According to r2SCAN+rVV10, HfCu2Te3 in C2/m, #12 has a density of 7.78 g/cm³, an energy above competing phases of -24 meV/atom and a cohesive energy of 4.29 eV/atom.

At the vdW-DF-cx level, ThNBr in P4/nmm, #129 shows a density of 8.73 g/cm³ and an energy above competing phases of -313 meV/atom.

According to PBEsol, TaSeS in P6_3mc, #186 has a density of 8.16 g/cm³ and a states at Fermi level of 0.54 per eV per atom.

According to PBE, Al3InLa4 in Amm2, #38 has a density of 5.66 g/cm³, an energy above competing phases of 23 meV/atom, a cohesive energy of 4.11 eV/atom and a states at Fermi level of 0.45 per eV per atom.

According to PBEsol, ZnNa2Se2 in Ibam, #72 has a density of 3.83 g/cm³.

According to PBE, ZrLa2Te6 in P-62m, #189 has a density of 6.98 g/cm³, an energy above competing phases of 116 meV/atom, a cohesive energy of 4.36 eV/atom and a states at Fermi level of 0.63 per eV per atom.

According to PBEsol, normal spinel SnMg2O4 has a density of 4.865 g/cm³, a mean distance to the nearest neighbour of 2.006 Å, a lattice constant a of 8.580 Å and a mean distance from the Sn site to its 4 nearest neighbours of 1.976 Å. In the lab, it shows a density of 4.74 g/cm³ and a = 8.638 Å (spinel, quenched from 900 C).

At the r2SCAN level, KVO2(OH)2 in P212121 shows a density of 2.42 g/cm³, an energy above competing phases of 29 meV/atom and a cohesive energy of 4.65 eV/atom.

According to r2SCAN+rVV10, Mn3Sb2 in P-4m2, #115 has a density of 5.39 g/cm³ and a cohesive energy of 3.28 eV/atom.

According to r2SCAN+rVV10, NaGeCl3 in R3c, #161 has a density of 2.41 g/cm³ and a cohesive energy of 3.24 eV/atom.

At the r2SCAN level, SnNiNa2O4 in P2/m, #10 shows a density of 5.33 g/cm³, an energy above competing phases of 12 meV/atom and a cohesive energy of 4.40 eV/atom.

At the r2SCAN level, Ti5SiAs2 in Cmcm, #63 shows a density of 5.54 g/cm³, an energy above competing phases of 18 meV/atom, a cohesive energy of 5.15 eV/atom and a states at Fermi level of 0.86 per eV per atom.

According to r2SCAN, CuSr in P6_3/mmc, #194 has a density of 4.02 g/cm³, a cohesive energy of 2.92 eV/atom and a states at Fermi level of 0.51 per eV per atom.

At the r2SCAN+rVV10 level, Sn2InKS6 in C2/m, #12 shows a density of 3.99 g/cm³, an energy above competing phases of 23 meV/atom and a cohesive energy of 3.67 eV/atom. When Sn2InKS6 (trigonal) is measured, the density is 3.162 g/cm³ (100 K, calculated from X-ray cell).

At the r2SCAN level, HfMnAs in Pnma shows a density of 10.71 g/cm³, an energy above competing phases of 5 meV/atom, a cohesive energy of 4.92 eV/atom and a states at Fermi level of 0.56 per eV per atom.

At the r2SCAN level, ZnTa2N3 in Cm shows a density of 12.46 g/cm³, an energy above competing phases of 143 meV/atom, a cohesive energy of 6.22 eV/atom and a states at Fermi level of 0.01 per eV per atom.

At the r2SCAN level, CuScGe in P6_3mc, #186 shows a density of 6.15 g/cm³, an energy above competing phases of -73 meV/atom, a cohesive energy of 4.64 eV/atom and a states at Fermi level of 0.12 per eV per atom.

At the r2SCAN+rVV10 level, AuAgS in C2/m, #12 shows a density of 9.37 g/cm³ and a cohesive energy of 3.46 eV/atom. In the lab, AuAgS (petrovskaite) shows a density of 9.44 g/cm³ (X-ray density).

At the r2SCAN+rVV10 level, Li2AuTe2 in P-3m1 shows a density of 6.68 g/cm³, an energy above competing phases of 294 meV/atom, a cohesive energy of 2.86 eV/atom and a states at Fermi level of 0.74 per eV per atom.

According to r2SCAN, Zr6Sc7B16 in R-3m, #166 has a density of 4.69 g/cm³, an energy above competing phases of 10 meV/atom, a cohesive energy of 6.41 eV/atom and a states at Fermi level of 0.31 per eV per atom.

At the rev-vdW-DF2 level, Cs2Se in Fm-3m, #225 shows a density of 3.91 g/cm³ and an energy above competing phases of 16 meV/atom. In the lab, Cs2Se (phase not stated) shows a density of 4.39 g/cm³ (pycnometric).

At the r2SCAN level, PTeO3F3 in P4_1, #76 shows a density of 3.02 g/cm³, an energy above competing phases of 6 meV/atom and a cohesive energy of 4.24 eV/atom.

At the r2SCAN+U+rVV10 level, Cs2NaMoCl6 in R3 shows a density of 3.44 g/cm³ and an energy above competing phases of 42 meV/atom.

At the r2SCAN level, Ti6BeTe2 in P-62m shows a density of 5.90 g/cm³, an energy above competing phases of -30 meV/atom, a cohesive energy of 4.51 eV/atom and a states at Fermi level of 0.51 per eV per atom.

At the r2SCAN level, Be2MgN2 in P-3m1, #164 shows a density of 3.07 g/cm³.

At the r2SCAN level, BaPd in P63/mmc shows a density of 6.50 g/cm³, an energy above competing phases of -20 meV/atom, a cohesive energy of 3.66 eV/atom and a states at Fermi level of 0.23 per eV per atom.

According to r2SCAN, Zn2(HPO3)2·5H2O in P-1, #2 has a density of 2.38 g/cm³, an energy above competing phases of 9 meV/atom and a cohesive energy of 3.91 eV/atom.

According to r2SCAN, Al2K2Sb2O7 in P-3m1, #164 has a density of 3.64 g/cm³ and a cohesive energy of 4.94 eV/atom.

According to r2SCAN+D4, (C2H6O)2(Br2) in C2, #5 has a density of 1.97 g/cm³ and an energy above competing phases of 144 meV/atom.

According to r2SCAN, Ni11Mg in C2/m, #12 has a density of 8.52 g/cm³, an energy above competing phases of 41 meV/atom, a cohesive energy of 4.41 eV/atom and a states at Fermi level of 1.03 per eV per atom.

At the r2SCAN level, GdPd2Ga in Pnma shows a density of 9.88 g/cm³, a cohesive energy of 4.65 eV/atom and a states at Fermi level of 0.52 per eV per atom.

At the r2SCAN level, AgF in F-43m shows a density of 5.51 g/cm³ and a cohesive energy of 2.88 eV/atom. Measurements on AgF (Fm-3m) find a cohesive energy of 571 kJ/mol (heats of formation). Measurements on AgF (rock salt (B1), Fm-3m) find a density of 7.076 g/cm³.